DFT results

| Formula | Symmetry | Functional | Result |
|---|---|---|---|
| Co3Ru7W2 | Pm | SevenNet-0 (machine-learned potential) | cell volume (12 atoms) 164.1 Å³ |
| Hf2MgC | R3m | optB88-vdW | unit cell volume (hexagonal axes) 218.2 Å³; number of formula units Z 3; volume per atom 18.18 Å³ |
| Pt7Co4 | P-1 | PET-OMat-S (machine-learned potential) | volume of the conventional unit cell 155.5 Å³; number of formula units Z 1; volume per atom 14.13 Å³ |
| 2H graphite (carbon) | - | DFT-LDA | unit-cell volume (4 atoms) 34.17 Å³; volume per atom 8.544 Å³ |
| AlIrO4 | Cmmm | DFT (PBEsol) | unit cell volume (Z = 2) 117.9 Å³; volume per atom 9.824 Å³ |
| Ta2WS2Se4 | P3m1 | r2SCAN+D3(BJ) | cell volume (Z = 1) 191.5 Å³; volume per atom 21.27 Å³ |
| Cs2FBr | R-3m | DFT (PBEsol) | unit cell volume (hexagonal axes) 419.5 Å³; number of formula units Z 3 |
| HgCd2SnS4 | I-4 | r2SCAN meta-GGA | volume of the conventional unit cell (Z = 2) 441.2 Å³ |